Crystal; Symmetry; Case; Method; Atomic volume [Å^3/atom]
TiV3In2Ge2; P3m1; -; HSE06; 17.5
YCuAg; P21/c; -; r2SCAN; 19.6
Mg4PdPt2Au; R-3m; -; r2SCAN; 16.0
Ba3La2Ge2Se4; R3m; -; r²SCAN+rVV10; 30.7
Ni6Cu2SnPb11; Pm; -; HSE06; 21.4
Zn2HfGeO6; C2/m; -; r2SCAN; 12.3
SrPbHf2O6; Imm2; ε_biax = -1.5% in the (100) plane; MACE-MPA-0 (machine-learned potential); 13.8
VCoGe; Pnma; -; PBEsol; 12.4